Calculated properties

We ran DFT-r2SCAN on Ac₂Ta₂O₇Cl₂ [No. 12] and found that its energy above hull is 23 meV/atom, its cohesive energy is 6.81 eV/atom, its density is 8.04 g/cm³ and its formation energy with spin-orbit coupling is -3.305 eV/atom. When Rb₂LiNbS₄ [No. 2] is calculated with r2SCAN+rVV10, the energy above hull is 0.0 meV/atom, the cohesive energy is 4.23 eV/atom and the density is 2.98 g/cm³.